- Nb3VSi2C2 [P3m1]: SevenNet-0 (machine-learned potential) unit-cell volume 108.9 Å³, number of formula units Z 1, volume per atom 13.61 Å³
- Pd7Au5 [C2/m]: r2SCAN+rVV10 volume of the conventional unit cell 378.2 Å³, number of atoms in the cell 24, volume per atom 15.76 Å³